| compound | space group | case | method | enthalpy of formation [eV atom⁻¹] |
|---|---|---|---|---|
| ordered Al0.5In0.5Pt | Pmm2, no. 25 | - | hybrid DFT (HSE06) | -0.78 |
| SrYMgTaO6 | Pc, no. 7 | - | DFT (r2SCAN) | -3.39 |
| VxPd1−xF3 (x = 0.75) | C2/c, no. 15 | random solid solution | r²SCAN+U | -2.78 |
| Y4P3S | R-3m, no. 166 | - | r²SCAN+rVV10 | -2.04 |
| ScHf2N | Cmmm | - | PET-MAD-S 1.6 (machine-learned potential) | -0.97 |
| Cs3TiF6 | I4/mmm, no. 139 | - | DFT (LDA) | -3.16 |
| spinel Y2CdS4 | Fd-3m, no. 227 | - | hybrid DFT (HSE06) | -1.90 |
| hexagonal YMO | P6_3cm, no. 185 | - | r²SCAN0 | -3.05 |